Calculated properties

## Sc4GeSe3 (space group I4/mmm)
r²SCAN+rVV10 results
elongation of the equilibrium shape: 1.05
flatness of the equilibrium shape: 1
mean surface energy of the equilibrium shape: 0.80 J/m²
formation energy of a 5 nm particle: -1.541 eV per atom
sphericity of the equilibrium shape: 0.82